Simulation summary

r2SCAN gives tetragonal Nb$_4$CoSi (P4/mcc, No. 124) (remark: metallic, and in good metals electrons carry most of the heat) a κ$_e$ (Wiedemann–Franz, 300 K) of 7.1 W/(m·K), a Pugh's ratio B/G of 1.85, a longitudinal elastic wave velocity (v$_l$) of 6.57 km/s, a shear wave velocity of 3.68 km/s, an average acoustic velocity of 4.10 km/s, a Debye temperature of 485 K and a minimum lattice contribution to the thermal conductivity of 1.2 W/(m·K). r²SCAN+SOC gives Sr8Sb4OF2 (I4/mmm) an intrinsic S at T = 600 K (DOS scattering model) of -396 μV/K and an intrinsic S at T = 900 K (DOS scattering model) of -229 μV/K. r2SCAN gives monoclinic YC$_2$ (yttrium dicarbide) (C2/m, No. 12) a first moment of the normalized yttrium partial phonon density of states of 170 1/cm and a first moment of the normalized carbon partial phonon density of states of 617 1/cm. PBEsol gives trigonal Ca$_2$Au$_2$AsSb (P3m1, No. 156) a mean atomic volume of 22.7 Å3/atom. GAM predicts that tetragonal Ag$_4$NiAu (P4/mmm, No. 123) (remark: without LO-TO splitting) has a highest optical phonon frequency at Γ of 201 1/cm. r2SCAN predicts that tetragonal CaCoIn$_6$ (P4/mmm, No. 123) (remark: metallic, and in good metals electrons carry most of the heat) has a Pugh's ratio B/G of 2.33, a longitudinal elastic wave velocity (v$_l$) of 3.52 km/s, a shear wave velocity of 1.84 km/s, an average acoustic velocity of 2.06 km/s, a Debye temperature of 212 K and a minimum lattice contribution to the thermal conductivity of 0.48 W/(m·K). r²SCAN+rVV10 predicts that non-crystalline SnGeSe (atomic ratio Sn:Ge:Se = 10:26:64) (remark: a learned potential made the glass; this method failed its lab check; its conductivities tend to be low) has an Allen–Feldman κ at 600 K of 0.154 W/(m·K). r²SCAN+SOC gives B2 cadmium(II) oxide (remark: The undoped crystal's own electrons and holes change the coefficient by 10 μV/K or more up to 10²¹ per cm³ at 300 K, up to 10²¹ at 600 K and up to 10²¹ at 900 K, and the second set's often at heavier doping and lower temperature too. Those values hang on the overlap, and on giving electrons and holes the same relaxation time. r2SCAN can close a real gap. HSE06 gives these bands no gap) an intrinsic carrier density at 300 K of 1.6e+20 per cm³, an intrinsic carrier density at 600 K of 1.9e+20 per cm³ and an intrinsic carrier density at 900 K of 2.4e+20 per cm³.